DFT results

Task: estimate the r2SCAN result for BiCu2AlS4 (I-42m).
Answer: electron effective mass in the ab plane 0.65 mₑ and electron effective mass along [001] 2.0 mₑ

Q: What does r2SCAN give for BaTm2O4 (Pnma, #62)?
A: The me* along b is 0.35 mₑ, the electron effective mass along [001] is 0.90 mₑ and the me*[100] is 1.1 mₑ.